Simulation summary

* MgCd2SeTe2 [Immm]: GGA-PBEsol unit cell volume (12 atoms) 301.2 Å³, volume per atom 25.10 Å³
* phosgenite-type Br2CO3Pb2: r²SCAN unit cell volume 641.0 Å³, number of formula units Z 4